{"compound": "rhombohedral Na4Dy3PuS8", "space_group": "#166", "method": "r2SCAN shifted to the HSE06 gap", "static refractive index n(0)": 2.17, "clamped-ion dielectric permittivity ε(∞)": 4.71, "real part of the complex refractive index at 589 nm": 2.27, "long-wavelength Δn": 0.147, "Δn at 589 nm": 0.198, "threshold energy for direct absorption of 1 per micrometer [eV]": 2.64}
{"compound": "cubic YPd4Sn12", "space_group": "#204", "method": "r²SCAN", "average Y Bader charge [e]": 1.63, "average Pd Bader charge [e]": -0.89, "average Sn Bader charge [e]": 0.16}